First-principles data

Compound  Symmetry  Method  Result
K6ZnS4  P63mc  r2SCAN  volume of the conventional unit cell (22 atoms) 633.9 Å³
BTe  P-3m1  LDA  volume of the conventional unit cell 81.34 Å³; number of formula units Z 2
Ba4Hf2ZrPbO12  I4/mmm  PBE  unit cell volume 610.2 Å³; number of atoms in the cell 40
Zn4SO3  P-43m  PET-OMAD-S+D3(BJ) (machine-learned potential)  unit cell volume (Z = 1) 104.8 Å³; volume per atom 13.10 Å³
dichromium carbide (Cr2C)  Pnnm  PBEsol  unit cell volume (6 atoms) 57.00 Å³
Fr2KBr3  P-3m1  r2SCAN+rVV10  unit-cell volume (6 atoms) 266.5 Å³
Cs4Ca3InCl12  Im-3m  r2SCAN+rVV10  unit cell volume (Z = 2) 1246 Å³; volume per atom 31.16 Å³
Ga2NP  P-6m2  PBE+D3(BJ)  cell volume (Z = 1) 77.72 Å³
InAuAlAs3  Cm  PET-OMat-S (machine-learned potential)  unit cell volume (Z = 2) 311.9 Å³; volume per atom 25.99 Å³
Y3Ir2Si2  Cmcm  r2SCAN  volume of the unit cell (28 atoms) 558.9 Å³; volume per atom 19.96 Å³
NbVCu  P21/m  r2SCAN  volume of the conventional unit cell (6 atoms) 86.34 Å³
indium trifluoride (InF3)  R-3c  HSE06  volume of the unit cell (hexagonal axes, 24 atoms) 395.3 Å³; volume per atom 16.47 Å³
gadolinium orthogallate (GdGaO3)  R3c  r2SCAN  cell volume (hexagonal axes, Z = 6) 335.9 Å³
NbZn2Ag  P4/mmm  r2SCAN+SOC  conventional cell volume (Z = 1) 62.75 Å³; volume per atom 15.69 Å³
Nb3Al5  Cmmm  GAM  conventional cell volume (16 atoms) 257.3 Å³
cubic zirconium monophosphide  -  PBEsol  volume of the conventional unit cell 143.5 Å³; number of formula units Z 4; volume per atom 17.94 Å³
Ti5Ga2  Imma  PBEsol  unit cell volume 440.4 Å³; number of formula units Z 4
Ba2Li3Se2Te2  I4/mmm  PBEsol  cell volume (18 atoms) 489.0 Å³
CsScTe4  I41/a  r2SCAN+rVV10  unit cell volume 992.6 Å³; number of atoms in the cell 24; volume per atom 41.36 Å³
Zr2BTe  P63/mmc  PBEsol  volume of the unit cell (Z = 2) 149.6 Å³
ordered Tl2S0.5Se0.5  C2/m  r2SCAN+rVV10  unit-cell volume 368.8 Å³; number of atoms in the cell 12; volume per atom 30.74 Å³
MgVO3  Cmcm  PBEsol  volume of the unit cell (20 atoms) 277.1 Å³; volume per atom 13.86 Å³
ordered Mg0.7Cd0.3O  P4/mmm  r2SCAN  cell volume (20 atoms) 213.2 Å³
Pt5Ru2Al7  Cmmm  PBEsol  volume of the conventional unit cell (28 atoms) 389.8 Å³